With DFT (r2SCAN), we obtain for Ba5PdAu4 [P4/mmm] a D(EF) with spin-orbit interaction of 0.72 per eV per atom.